{"formula": "orthorhombic CuRhTi4", "sg": "Cmmm, #65", "xc": "DFT-r2SCAN", "width of the hyperbolic region [eV]": 0.00, "mean imaginary dielectric constant ε₂ due to interband transitions at wavelengths of 800 to 2500 nm": 54}
{"formula": "orthorhombic Mg5ScLa6", "sg": "Cmmm, #65", "xc": "DFT-r2SCAN", "N_5d(EF) of La in states/(eV·La atom)": 1.47, "N_4f(EF) of La in states/(eV·La atom)": 0.12, "N_3d(EF) of Sc in states/(eV·Sc atom)": 0.88}
{"formula": "orthorhombic RuMg2Na2H8", "sg": "Pbam, #55", "case": "holes", "xc": "r2SCAN+SOC", "remark": "The holes are so heavy that they may hop rather than move in bands, which the calculation assumes", "S (300 K, doping 1e+18 cm⁻³) [μV K⁻¹]": 689, "S (300 K, doping 1e+19 cm⁻³) [μV K⁻¹]": 491, "S (300 K, doping 1e+20 cm⁻³) [μV K⁻¹]": 294, "S (300 K, doping 1e+21 cm⁻³) [μV K⁻¹]": 107}
{"formula": "tetragonal Ga2MgTe4", "sg": "I-4, #82", "xc": "r2SCAN and r2SCAN+rVV10", "remark": "signs depend on the cell's orientation", "Pockels tensor component r41 [pm/V]": -5.10, "Pockels tensor component r63 [pm/V]": -4.74, "Pockels tensor component r13 [pm/V]": 1.44, "Pockels tensor component r51 [pm/V]": 1.28}
{"formula": "ZrPd2Pt5", "sg": "Fmmm", "xc": "DFT-r2SCAN", "mean atoms-in-molecules (AIM) basin volume for Zr [Å^3]": 11.4, "mean atoms-in-molecules (AIM) basin volume for Pd [Å^3]": 14.6, "mean atoms-in-molecules (AIM) basin volume for Pt [Å^3]": 17.0}
{"formula": "triclinic Zn2NbTi2", "sg": "P-1, #2", "xc": "DFT-r2SCAN", "Vzz at the Nb nucleus [×10²¹ V/m²]": -2.46, "(Vxx − Vyy)/Vzz at the Nb site": 0.23, "unsigned quadrupole coupling constant (QCC) of Nb [MHz]": 19.1, "max. NQR freq. (Nb) [MHz]": 3.16}
{"formula": "double perovskite MnCoY2O6", "case": "for T = 300 K", "xc": "r2SCAN+U", "phonon thermal conductivity along the a axis [W/m·K]": 6.4, "b-axis lattice thermal conductivity [W/m·K]": 6.5, "lattice thermal conductivity along the c axis [W/m·K]": 6.6}
{"formula": "rhombohedral NiLu2GeO6", "sg": "R-3, #148", "xc": "r2SCAN+U", "hull distance [meV atom⁻¹]": 99, "D_calc [g cm⁻³]": 8.84}